Simulation summary

Task: estimate the WC result for triclinic Al4Si2SeS [P1, #1].
Answer: unit-cell volume 360.2 Å³ and number of atoms in the cell 16

Q: What does GGA-PBEsol give for monoclinic GeSn3Si2N8 [Pm, #6]?
A: The unit-cell volume is 191.6 Å³, the number of formula units Z is 1 and the volume per atom is 13.68 Å³.

Task: estimate the GGA-PBE result for Sr2CdGe2OS6 [P-421m].
Answer: unit-cell volume (Z = 2) 596.9 Å³

Task: estimate the PET-OMat-S (machine-learned potential) result for vacancy-ordered double perovskite Cs2PtCl6 [Fm-3m].
Answer: unit-cell volume 1185 Å³ and number of formula units Z 4

Task: estimate the GGA-PBEsol result for orthorhombic ordered PbS0.2Te0.8 [Immm, #71].
Answer: unit-cell volume (20 atoms) 637.0 Å³ and volume per atom 31.85 Å³

Q: What does GGA-PBE give for hexagonal Ga6BSi2 [P-62m, #189]?
A: The unit-cell volume is 148.9 Å³, the number of atoms in the cell is 9 and the volume per atom is 16.54 Å³.

Q: What does r2SCAN+rVV10 give for tetragonal GaFe7 [P4/mmm, #123]?
A: The unit-cell volume (Z = 1) is 93.92 Å³.

Task: estimate the PET-MAD-S 1.6 (machine-learned potential) result for triclinic Zn2Rh2MgLi [P1, #1].
Answer: unit-cell volume (12 atoms) 166.0 Å³

Task: estimate the GGA-PBE result for monoclinic SnGe3Si2N8 [Pm, #6].
Answer: unit-cell volume 178.1 Å³ and number of formula units Z 1

Q: What does PET-OMat-S (machine-learned potential) give for IrB2 [Pmmn]?
A: The unit-cell volume is 57.26 Å³ and the number of formula units Z is 2.

Task: estimate the GGA-PBE result for TiWSi4 [F222].
Answer: unit-cell volume (Z = 4) 333.3 Å³

Q: What does r2SCAN meta-GGA give for BaLaCu10 [Pmmm]?
A: The unit-cell volume (Z = 1) is 193.2 Å³.

Task: estimate the GGA-PBEsol result for Zn3InAlO6 [R3m].
Answer: unit-cell volume (hexagonal axes) 377.6 Å³, number of atoms in the cell 33 and volume per atom 11.44 Å³

Q: What does r2SCAN meta-GGA give for Ta3NbSe3S3 [Pm]?
A: The unit-cell volume is 192.9 Å³ and the number of formula units Z is 1.

Task: estimate the r2SCAN meta-GGA result for tetragonal ErHS [P4/nmm, #129].
Answer: unit-cell volume 88.92 Å³ and number of formula units Z 2

Task: estimate the GGA-PBEsol result for CdSiN2 [R3m].
Answer: unit-cell volume (hexagonal axes) 145.4 Å³, number of formula units Z 3 and volume per atom 12.12 Å³

Q: What does r2SCAN meta-GGA give for hexagonal TaSiC2 [P63mc, #186]?
A: The unit-cell volume is 98.45 Å³ and the number of atoms in the cell is 8.

Q: What does r2SCAN meta-GGA give for Re6BC3 [P-6m2]?
A: The unit-cell volume is 110.0 Å³, the number of formula units Z is 1 and the volume per atom is 11.00 Å³.

Task: estimate the r2SCAN meta-GGA result for Cu3ScO3 [Pccm].
Answer: unit-cell volume 569.5 Å³ and number of atoms in the cell 42

Q: What does PET-OMat-S (machine-learned potential) give for rhombohedral Cu3Ni [R-3m, #166]?
A: The unit-cell volume (hexagonal axes) is 137.5 Å³ and the number of atoms in the cell is 12.

Task: estimate the PET-MAD-S 1.6 (machine-learned potential) result for monoclinic La3KCs2Se6 [C2/m, #12].
Answer: unit-cell volume (24 atoms) 841.9 Å³

Task: estimate the GGA-PBEsol result for Hf2VCN2 [P3m1].
Answer: unit-cell volume (6 atoms) 64.05 Å³

Task: estimate the GGA-PBEsol result for monoclinic Bi3In6Te2Se [C2/m, #12].
Answer: unit-cell volume (24 atoms) 689.6 Å³

Q: What does r2SCAN+U give for cubic MoTlCs2F6 [Fm-3m, #225]?
A: The unit-cell volume (40 atoms) is 836.0 Å³.